Q: What does r2SCAN+U give for Fe4O3F5 [P-1]?
A: The total magnetic moment per atom is 0.08 μB per atom.

Q: What does r2SCAN give for tetragonal LaY2Sn [P4/mmm, tetragonal]?
A: The total magnetic moment per atom is 0.38 μB per atom.

Task: estimate the r2SCAN+U result for monoclinic ordered MgW0.5Mo0.5O3 [P21/c, monoclinic].
Answer: total magnetic moment per atom 0.40 μB per atom

Q: What does r2SCAN give for NaAgZn4Sc2O8 [P63/mmc]?
A: The total magnetic moment per atom is 0.00 μB per atom.

Task: estimate the optB86b-vdW result for huntite-type gadolinium iron borate (remark: in its own antiferromagnetic order).
Answer: total magnetic moment per atom 0.00 μB per atom

Q: What does r2SCAN give for hexagonal GdTa7O19 [P-6c2, hexagonal] (remark: the magnetic order is undecided)?
A: The total magnetic moment per atom is 0.26 μB per atom.

Task: estimate the r2SCAN result for M′-type neodymium tantalate (remark: 4f moments left out).
Answer: total magnetic moment per atom 0.00 μB per atom

Q: What does r2SCAN+rVV10 give for trigonal Pa2PI2 [P-3m1, trigonal]?
A: The total magnetic moment per atom is 0.22 μB per atom.

Task: estimate the HSE06 result for Li4Ta3NbO12 [R3].
Answer: total magnetic moment per atom 0.00 μB per atom

Task: estimate the PBEsol result for monoclinic Tl2RuCl2Br4 [C2/m, monoclinic] (-2.25% (010) biaxial strain).
Answer: total magnetic moment per atom 0.22 μB per atom

Task: estimate the r2SCAN+rVV10 result for Zr6RuCl15 [Im-3m].
Answer: total magnetic moment per atom 0.04 μB per atom

Task: estimate the r2SCAN+rVV10 result for monoclinic NpO2Br [P21/m, monoclinic].
Answer: total magnetic moment per atom 0.00 μB per atom

Task: estimate the r2SCAN result for PaUO5 [C2/c].
Answer: total magnetic moment per atom 0.00 μB per atom

Q: What does r2SCAN give for Gd2Sn2O7 [Fd-3m]?
A: The total magnetic moment per atom is 0.00 μB per atom.

Q: What does r2SCAN give for trigonal Ba3MgTaNbO9 [P3m1, trigonal]?
A: The total magnetic moment per atom is 0.00 μB per atom.

Q: What does r2SCAN+rVV10 give for Zn3TeO4Se2 [P4mm]?
A: The total magnetic moment per atom is 0.00 μB per atom.

Task: estimate the PBEsol result for HfFeGa2 [Cmcm].
Answer: total magnetic moment per atom 0.27 μB per atom

Task: estimate the r2SCAN result for orthorhombic Sc4O4Se3 [Amm2, orthorhombic].
Answer: total magnetic moment per atom 0.00 μB per atom

Q: What does r2SCAN give for Cu3AmTe3 [R-3]?
A: The total magnetic moment per atom is 0.88 μB per atom.

Task: estimate the HSE06 result for triclinic MgGeV2O8 [P1, triclinic].
Answer: total magnetic moment per atom 0.00 μB per atom

Q: What does r2SCAN give for orthorhombic Ba3SiS5 [Pnma, orthorhombic]?
A: The total magnetic moment per atom is 0.00 μB per atom.

Q: What does HSE06+D3 give for trigonal PbHgB4C16N16 [P-3m1, trigonal]?
A: The total magnetic moment per atom is 0.00 μB per atom.

Task: estimate the r2SCAN result for tetragonal W2CoB2 [P4/mbm, tetragonal].
Answer: total magnetic moment per atom 0.00 μB per atom

Q: What does r2SCAN give for Sr2CuRh3O8 [Cm]?
A: The total magnetic moment per atom is 0.00 μB per atom.

Q: What does r2SCAN give for monoclinic GdWO4Cl [C2/m, monoclinic]?
A: The total magnetic moment per atom is 0.00 μB per atom.

Task: estimate the r2SCAN+U+rVV10 result for triclinic Li2TlMnCl6 [P-1, triclinic].
Answer: total magnetic moment per atom 0.40 μB per atom

Q: What does rVV10+SOC give for rhombohedral vanadium disulfide [R-3m, rhombohedral] (in the TaS2 lattice)?
A: The total magnetic moment per atom is 0.33 μB per atom.

Q: What does r2SCAN+rVV10 give for durangite (NaAl(AsO4)F)?
A: The total magnetic moment per atom is 0.00 μB per atom.

Q: What does r2SCAN give for monoclinic Ti4Co2AgIn4 [P2/m, monoclinic]?
A: The total magnetic moment per atom is 0.00 μB per atom.

Task: estimate the r2SCAN+U result for BiCo3O8 [C2/m].
Answer: total magnetic moment per atom 0.00 μB per atom

Q: What does PBEsol+SOC give for rhombohedral KEuO2 [R-3m, rhombohedral]?
A: The total magnetic moment per atom is 1.49 μB per atom.

Q: What does r2SCAN give for monoclinic Ti4Ta3 [P21/m, monoclinic]?
A: The total magnetic moment per atom is 0.00 μB per atom.